DFT results

Q: What does r2SCAN+rVV10 give for V₂Te₃Se in C2/m?
A: The mean Bader charge (V) is 1.19 e, the mean Bader charge (Te) is -0.52 e and the mean Bader charge (Se) is -0.83 e.

Task: estimate the r2SCAN result for Ga₃AcSr in Cmcm.
Answer: mean Bader charge (Sr) 1.31 e, mean Bader charge (Ac) 1.60 e and mean Bader charge (Ga) -0.97 e

Task: estimate the r2SCAN result for Ti4Co2Ni3 in C2/m.
Answer: mean Bader charge (Ti) 1.27 e, mean Bader charge (Co) -1.02 e and mean Bader charge (Ni) -1.02 e

Q: What does r2SCAN give for Re₄YSi₂ in P4₂/mnm?
A: The mean Bader charge (Y) is 1.74 e, the mean Bader charge (Re) is -0.42 e and the mean Bader charge (Si) is -0.03 e.

Task: estimate the r2SCAN result for Co₂NbSc in P4/mmm.
Answer: mean Bader charge (Sc) 1.46 e, mean Bader charge (Nb) 0.88 e and mean Bader charge (Co) -1.17 e

Q: What does r2SCAN+rVV10 give for YSbTe in I4/mmm?
A: The mean Bader charge (Y) is 1.78 e, the mean Bader charge (Sb) is -0.56 e and the mean Bader charge (Te) is -1.22 e.

Task: estimate the r2SCAN result for La6Mg2CO in Fm-3m.
Answer: mean Bader charge (La) 0.92 e, mean Bader charge (Mg) -0.97 e, mean Bader charge (C) -2.10 e and mean Bader charge (O) -1.48 e

Q: What does r2SCAN+rVV10 give for FeCdCl₁₄ in P1?
A: The mean Bader charge (Cd) is 1.19 e, the mean Bader charge (Fe) is 1.54 e and the mean Bader charge (Cl) is -0.19 e.

Q: What does r2SCAN give for AlCo₂YC in Cmcm?
A: The mean Bader charge (Y) is 1.80 e, the mean Bader charge (Co) is -1.04 e, the mean Bader charge (Al) is 1.54 e and the mean Bader charge (C) is -1.25 e.

Task: estimate the r2SCAN result for In₂AgCu in Amm2.
Answer: mean Bader charge (Cu) -0.24 e, mean Bader charge (Ag) -0.45 e and mean Bader charge (In) 0.34 e

Task: estimate the r2SCAN result for Zn₄Pt₂La in P4₂/mnm.
Answer: mean Bader charge (La) 1.63 e, mean Bader charge (Pt) -1.35 e and mean Bader charge (Zn) 0.27 e

Q: What does r2SCAN give for GaP in P4₂/mnm?
A: The mean Bader charge (Ga) is 0.92 e and the mean Bader charge (P) is -0.92 e.

Task: estimate the r2SCAN result for GaIr₂La₂ in Immm.
Answer: mean Bader charge (La) 1.42 e, mean Bader charge (Ir) -1.44 e and mean Bader charge (Ga) 0.06 e

Task: estimate the r2SCAN+rVV10 result for Au₂Ba₆NS in P2₁/c.
Answer: mean Bader charge (Ba) 1.13 e, mean Bader charge (Au) -1.71 e, mean Bader charge (N) -1.87 e and mean Bader charge (S) -1.50 e

Q: What does r2SCAN give for VGe in Cmcm?
A: The mean Bader charge (V) is 0.80 e and the mean Bader charge (Ge) is -0.80 e.

Task: estimate the r2SCAN+rVV10 result for LuPS₄ in P2₁/c.
Answer: mean Bader charge (Lu) 2.00 e, mean Bader charge (P) 1.60 e and mean Bader charge (S) -0.90 e

Task: estimate the r2SCAN result for Tm3InS6 in Pnnm.
Answer: mean Bader charge (Tm) 1.98 e, mean Bader charge (In) 1.44 e and mean Bader charge (S) -1.23 e

Task: estimate the r2SCAN+rVV10 result for C9H6N12S4Zn4 in R3m.
Answer: mean Bader charge (Zn) 1.22 e, mean Bader charge (C) 0.90 e, mean Bader charge (N) -1.13 e, mean Bader charge (H) 0.16 e and mean Bader charge (S) -0.10 e

Task: estimate the r2SCAN result for HfZr3Bi2As2 in P3m1.
Answer: mean Bader charge (Hf) 1.57 e, mean Bader charge (Zr) 1.51 e, mean Bader charge (Bi) -1.22 e and mean Bader charge (As) -1.83 e

Task: estimate the r2SCAN+U result for Co₃NiO₈ in C2/m.
Answer: mean Bader charge (Ni) 1.53 e, mean Bader charge (Co) 1.67 e and mean Bader charge (O) -0.82 e

Q: What does r2SCAN+rVV10 give for CaSr₂SbN in P4/mmm?
A: The mean Bader charge (Sr) is 1.37 e, the mean Bader charge (Ca) is 1.39 e, the mean Bader charge (Sb) is -2.08 e and the mean Bader charge (N) is -2.04 e.

Task: estimate the r2SCAN result for Fe₄Hf₃Ge₂Si₂ in Immm.
Answer: mean Bader charge (Hf) 1.59 e, mean Bader charge (Fe) -0.21 e, mean Bader charge (Ge) -1.25 e and mean Bader charge (Si) -0.70 e

Task: estimate the r2SCAN+rVV10 result for GeH3Cl in Cmc21.
Answer: mean Bader charge (Ge) 1.47 e, mean Bader charge (H) -0.29 e and mean Bader charge (Cl) -0.61 e

Q: What does r2SCAN give for SnPtNi₄ in P6/mmm?
A: The mean Bader charge (Ni) is 0.02 e, the mean Bader charge (Pt) is -0.81 e and the mean Bader charge (Sn) is 0.74 e.

Task: estimate the r2SCAN result for Ga₃MnSc₂ in Fmmm.
Answer: mean Bader charge (Sc) 1.44 e, mean Bader charge (Mn) -0.21 e and mean Bader charge (Ga) -0.89 e

Q: What does r2SCAN+rVV10 give for ThGeI6 in P-31m?
A: The mean Bader charge (Th) is 2.23 e, the mean Bader charge (Ge) is 0.71 e and the mean Bader charge (I) is -0.49 e.

Q: What does r2SCAN+U give for FeNiY₂O₆ in P2₁/c?
A: The mean Bader charge (Y) is 2.25 e, the mean Bader charge (Ni) is 1.38 e, the mean Bader charge (Fe) is 1.92 e and the mean Bader charge (O) is -1.30 e.

Q: What does r2SCAN give for hexagonal PrO₃H₃?
A: The mean Bader charge (Pr) is 2.31 e, the mean Bader charge (O) is -1.31 e and the mean Bader charge (H) is 0.54 e.

Q: What does r2SCAN give for EuY₃P₄O₁₆ in Cm?
A: The mean Bader charge (Eu) is 2.24 e, the mean Bader charge (Y) is 2.35 e, the mean Bader charge (P) is 3.88 e and the mean Bader charge (O) is -1.55 e.

Q: What does r2SCAN give for Zn₅Pd₆Sc in Cmmm?
A: The mean Bader charge (Sc) is 1.63 e, the mean Bader charge (Pd) is -0.60 e and the mean Bader charge (Zn) is 0.39 e.

Q: What does r2SCAN give for SnZn₂Ti₅ in I4/mmm?
A: The mean Bader charge (Ti) is 0.76 e, the mean Bader charge (Zn) is -1.07 e and the mean Bader charge (Sn) is -1.68 e.

Task: estimate the r2SCAN+rVV10 result for Sr2CdAs2 in Cmc21.
Answer: mean Bader charge (Sr) 1.42 e, mean Bader charge (Cd) 0.26 e and mean Bader charge (As) -1.55 e